DFT results

Calculations on Cl on S's site in RbYS2 (space group R-3m) with HSE06 yield a transition level ε(0/+1) measured from the VBM of 3.20 eV and a transition level ε(0/+1) measured down from the CBM of 0.07 eV.
Calculations on the Sr self-interstitial (Sr<sub>i</sub>) in delta′-SrSiO<sub>3</sub> with HSE06 (remark: further charges may be stable) yield a transition level ε(+1/+2) measured from the VBM of 4.93 eV, a transition level ε(+1/+2) measured down from the CBM of 1.58 eV, a transition level ε(0/+1) measured from the VBM of 4.94 eV and a transition level ε(0/+1) measured down from the CBM of 1.56 eV.
With r2SCAN+rVV10 with HSE06 band edges, we obtain for La incorporated on the Ba sublattice (La<sub>Ba</sub>) in BaSc<sub>2</sub>Te<sub>4</sub> (space group No. 62) a transition level ε(0/+1) measured from the VBM of 1.02 eV and a transition level ε(0/+1) measured down from the CBM of 0.02 eV.
Calculations on B incorporated on the Si sublattice (B<sub>Si</sub>) in alpha-Si<sub>3</sub>N<sub>4</sub> (space group No. 159) (on the 6c site with fractional coordinates (0.09, 0.83, 0.29)) with r2SCAN with HSE06 band edges yield a transition level ε(-1/0) measured from the VBM of 1.27 eV and a transition level ε(-1/0) measured down from the CBM of 4.87 eV.